At the PBEsol level, GeSi2O6 (C2) shows a unit cell volume of 235.5 Å³, a number of formula units Z of 2 and a volume per atom of 13.08 Å³.

According to MACE-MPA-0 (machine-learned potential), Pb<sub>3</sub>ZrTi<sub>2</sub>O<sub>9</sub> (P4/mmm) has a unit cell volume of 200.9 Å³ and a number of formula units Z of 1.

At the PBEsol+D3 level, cubic LaAlO3 (Pm-3m) shows a unit cell volume (Z = 1) of 53.34 Å³.

According to r²SCAN, BaFe<sub>2</sub>Al<sub>9</sub> (P6/mmm) has a unit cell volume of 216.5 Å³ and a number of formula units Z of 1.